Simulation summary

AsBi3Cr (P-1) by r²SCAN+rVV10 -> cell volume (80 atoms) 2248 Å³